DFT results

Q: What does HSE06 give for a (101) slab of tetragonal MoPt (P4/mmm, No. 123) (6.8 Å film)?
A: The work function is 5.2 eV.

Task: estimate the r²SCAN+rVV10 result for the (101) surface of Ba2Ca2BiSbS (I4mm) (ending in Ba over Sb and, on the other side, ending in CaS over Ba and Bi).
Answer: mean surface energy 0.66 J/m² and mean tensile surface stress averaged over directions 0.4 N/m

Task: estimate the r²SCAN+SOC result for rhombohedral Ag2Mn(BO3)2 (R-3, No. 148).
Answer: magnetic anisotropy constant -0.033 MJ/m³ and magnetic anisotropy energy -0.024 meV per magnetic atom

Task: estimate the HSE06+SOC result for holes in Ba2ZnSbP (P21/m).
Answer: Seebeck coefficient at 600 K (doping 1e+18 per cm³) 484 μV/K, Seebeck coefficient at 600 K (doping 1e+19 per cm³) 291 μV/K and Seebeck coefficient at 600 K (doping 1e+20 per cm³) 124 μV/K